r2SCAN run on CrB-type ZrAl finished: net magnetic moment μ = 0.00 μ_B/atom
r2SCAN+rVV10 run on In2O2ICl (Pmm2) finished: net magnetic moment μ = 0.00 μ_B/atom
r2SCAN+rVV10 run on HfCl2F2 (I4/mmm) finished: net magnetic moment μ = 0.00 μ_B/atom
r2SCAN run on Cd2Cr4SeS7 (R3m) finished: net magnetic moment μ = 0.86 μ_B/atom
r2SCAN run on CsCuF3 (I4/mcm, no. 140) finished: net magnetic moment μ = 0.00 μ_B/atom
PBE0 run on rutile magnesium fluoride finished: net magnetic moment μ = 0.00 μ_B/atom
r2SCAN run on LiCdZn (Pnma) finished: net magnetic moment μ = 0.00 μ_B/atom
r2SCANh run on bismuth tantalate (Pnc2, no. 30) finished: net magnetic moment μ = 0.00 μ_B/atom
r2SCAN+rVV10 run on CsZn4P3 (R-3m, no. 166) finished: net magnetic moment μ = 0.00 μ_B/atom
r2SCAN run on CdAlSbTe (Pmm2, no. 25) finished: net magnetic moment μ = 0.00 μ_B/atom
r2SCAN+U run on Cr3WO8 (Cmmm, no. 65) (remark: the magnetic order is undecided) finished: net magnetic moment μ = 0.67 μ_B/atom
r2SCAN run on CaNbO3(OH) (P21, no. 4) finished: net magnetic moment μ = 0.00 μ_B/atom
r2SCAN run on magnesium iron hydride (P-3m1, no. 164) finished: net magnetic moment μ = 0.00 μ_B/atom
r2SCAN+rVV10 run on KNi2AlO6 (R-3, no. 148) finished: net magnetic moment μ = 0.00 μ_B/atom
r2SCAN+rVV10 run on CaIrO3-type Al2O3 (Cmcm) finished: net magnetic moment μ = 0.00 μ_B/atom
r2SCAN run on Pd2TlIn (Fm-3m, no. 225) finished: net magnetic moment μ = 0.00 μ_B/atom
PBEsol run on Ti4AlPN2 (P-6m2, no. 187) finished: net magnetic moment μ = 0.00 μ_B/atom
r2SCAN run on AlPaMoO7 (R3m, no. 160) finished: net magnetic moment μ = 0.00 μ_B/atom
r2SCAN run on KGaSi (P63/mmc, no. 194) finished: net magnetic moment μ = 0.00 μ_B/atom
r2SCAN run on Y3ZrTe4 (Pm-3m, no. 221) finished: net magnetic moment μ = 0.00 μ_B/atom
PBEsol run on Sc3CrC4 (Immm, no. 71) finished: net magnetic moment μ = 0.00 μ_B/atom
r2SCAN+rVV10 run on ZnC2N3 (C2/m, no. 12) finished: net magnetic moment μ = 0.00 μ_B/atom
r2SCAN run on YAuGe (P63mc, no. 186) finished: net magnetic moment μ = 0.00 μ_B/atom
vdW-DF3-opt2 run on Rb3Sn2HO3 (P-3m1, no. 164) finished: net magnetic moment μ = 0.00 μ_B/atom